First-principles data

Crystal	Symmetry	Theory	Cohesive energy by diffusion Monte Carlo [eV per atom]
hexagonal BABF	No. 176	diffusion Monte Carlo on cohesion (with LDA's fixed nodes)	6.15
CaC2-type barium carbide	-	diffusion Monte Carlo on cohesion (with LDA's fixed nodes)	5.85